DFT (r2SCAN) predicts that monoclinic Sc₂MnSe₄ (C2/m, monoclinic) (remark: without LO-TO splitting) has a highest zone-center phonon frequency of 292 cm-1.